Calculations on Sc6P3SeS2 (C2/m) with DFT (r2SCAN) yield an absorption of a small sphere in water (400 to 700 nm) of 12 μm²/μm³ and an absorption of a small sphere in water (700 to 1350 nm) of 19 μm²/μm³.
With DFT (r2SCAN), we obtain for NiTi6N7 (R-3) a shear modulus of 190 GPa and a Young's modulus of 465 GPa.
With r2SCAN+U, we obtain for BaNiFeF7 (Cc) a bulk over shear modulus of 2.07, a longitudinal sound speed of 4.70 km/s, a transverse sound speed of 2.55 km/s, a mean sound speed of 2.84 km/s, a Debye temperature of 359 K and a minimum lattice thermal conductivity of 0.98 W/(m K).
Calculations on MnPd2Zn (I4/mmm) with DFT (r2SCAN) yield an electrons per atom (filled shells, Mn 3d) of 5.5, a band centre from the Fermi level (filled shells, Mn 3d) of -3.55 eV, an electrons per atom (filled shells, Pd 4d) of 9.5, a band centre from the Fermi level (filled shells, Pd 4d) of -3.58 eV, an electrons per atom (filled shells, Zn 3d) of 10 and a band centre from the Fermi level (filled shells, Zn 3d) of -7.58 eV.
Calculations on x-calcium orthosilicate with DFT (r2SCAN) yield a rms displacement at 298 K (O, a) of 0.109 Å, a rms displacement at 298 K (O, b) of 0.103 Å and a rms displacement at 298 K (O, c) of 0.112 Å.
With hybrid DFT (HSE06), we obtain for CaMnCl6 (C2) a calculated least direct gap of 2.22 eV.
With DFT (r2SCAN), we obtain for Cu2HgPbTe4 (I-42m) a volume of 31.2 Å³/atom.
Calculations on RbUS4 (C2/c) with r2SCAN+rVV10 yield a volume of 29.1 Å³/atom.